Computed values

According to revPBE+D3, hydroxyl topaz (Al₂SiO₄(OH)₂) (Pnma, no. 62) has a unit-cell volume (44 atoms) of 359.5 Å³.
According to vdW-DF-C09, MnHg₂Ge₂ (manganese mercury germanide) (Fmmm, no. 69) (remark: not the ground state) has a unit cell volume of 383.7 Å³, a number of formula units Z of 4 and a volume per atom of 19.19 Å³.
At the GGA-PBEsol level, body-centered tetragonal indium metal (remark: doubtful) shows a unit cell volume (2 atoms) of 51.47 Å³.
At the r2SCAN+rVV10 level, MgAs₂ (magnesium arsenide) (I4₁22, no. 98) shows a unit cell volume of 286.3 Å³ and a number of atoms in the cell of 12.
According to TM, Na₂MgGeTe₄ (I4̄2m, no. 121) has a unit cell volume of 455.2 Å³, a number of atoms in the cell of 16 and a volume per atom of 28.45 Å³.
According to r2SCAN+U, nickel(II) metavanadate (NiV₂O₆) (C2/m, no. 12) has a volume of the conventional unit cell of 198.7 Å³ and a number of formula units Z of 2.
At the GGA-PBEsol level, Zn₅S₃Se₂ (R3m, no. 160) shows a cell volume V (hexagonal axes) of 613.0 Å³ and a number of formula units Z of 3.
According to r²SCAN, Ca₂ZrTeO₆ (P2₁, no. 4) has a cell volume V (20 atoms) of 275.6 Å³.
At the r2SCAN+D3(BJ) level, HfTiTe₆ (hafnium titanium telluride) (Pm, no. 6) shows a conventional cell volume of 225.0 Å³ and a number of formula units Z of 1.
At the PBE+U level, Ni₆OF₁₁ (Amm2, no. 38) shows a volume of the conventional unit cell (36 atoms) of 412.9 Å³ and a volume per atom of 11.47 Å³.
According to r²SCAN, CaZn₃Ti₄O₁₂ (calcium zinc titanium oxide) (Im3̄, no. 204) has a unit cell volume of 411.2 Å³ and a number of formula units Z of 2.
At the r²SCAN level, Pt₄Ge (platinum germanide) (P1̄, no. 2) shows a unit cell volume of 153.6 Å³, a number of atoms in the cell of 10 and a volume per atom of 15.36 Å³.
At the DFT-LDA level, CdHg2ZnTe4 (R3m) shows a volume of the conventional unit cell (hexagonal axes) of 781.9 Å³ and a number of formula units Z of 3.
At the MS1 level, K₃Sc₂AlSb₃H₃ (R3, no. 146) shows a unit cell volume (hexagonal axes, Z = 3) of 1051 Å³ and a volume per atom of 29.20 Å³.
At the GGA-PBEsol level, barium metastannate (BaSnO₃) (Pnma, no. 62) shows a unit-cell volume (20 atoms) of 359.1 Å³.
At the DFT-LDA level, LiIn₃P₂Se₂ (P4̄m2, no. 115) shows a unit cell volume of 197.4 Å³ and a number of formula units Z of 1.